* triclinic HgGaBr4 in #2, (001) biaxial strain, ε = +4.5%: HSE06+D3 d_max from Br to its first coordination shell 2.610 Å, strain along the (001) plane normal -2.646 %